First-principles data

## CaCuP (space group P63/mmc)
PET-MAD-S 1.6 (machine-learned potential) results
volume of the unit cell: 109.7 Å³
number of atoms in the cell: 6

## Cd3Hg2SeTe4 (space group I-4m2)
Stillinger-Weber (force field) results
unit-cell volume: 650.9 Å³
number of formula units Z: 2

## FeRh4AgGa2 (space group P4/mmm)
r²SCAN results
unit-cell volume (8 atoms): 112.1 Å³
volume per atom: 14.01 Å³

## PbPtO3 (space group Cmcm)
SCAN+rVV10 results
cell volume: 258.3 Å³
number of atoms in the cell: 20

## Ag6As2O6SeS (space group R3)
rMS-RPBEl results
unit cell volume (hexagonal axes, Z = 3): 963.5 Å³

## C14H16N4S2Si (space group P-1)
r2SCAN+rVV10 results
cell volume V (74 atoms): 762.9 Å³
volume per atom: 10.31 Å³

## TlAg12Ga5B6O24 (space group C2)
r2SCANh results
unit-cell volume: 1095 Å³
number of atoms in the cell: 96

## YP (space group F-43m)
HSE06 results
conventional cell volume (8 atoms): 248.0 Å³

## Hg6S5Se (space group P3m1)
PET-MAD-S 1.6 (machine-learned potential) results
unit cell volume: 320.7 Å³
number of atoms in the cell: 12

## TiTaNbRu9 (space group P4mm)
PBE results
conventional cell volume (Z = 1): 175.3 Å³

## V2O5 (space group C2/m)
r2SCAN+D4 results
volume of the conventional unit cell: 353.9 Å³
number of atoms in the cell: 28

## C15 ZrZn2 (space group Fd-3m)
mBEEF results
conventional cell volume (Z = 8): 399.0 Å³

## ZrWN2 (space group P4/mmm)
PBE results
unit cell volume (4 atoms): 44.55 Å³
volume per atom: 11.14 Å³

## TiNbCo6 (space group P-6m2)
r²SCAN results
remark: doubtful
unit-cell volume (Z = 1): 93.91 Å³

## Cu16Cd7PtO32 (space group I-4)
r2SCAN+U results
cell volume (Z = 2): 1188 Å³
volume per atom: 10.61 Å³

## bcc In
r²SCAN results
unit cell volume (2 atoms): 53.08 Å³
volume per atom: 26.54 Å³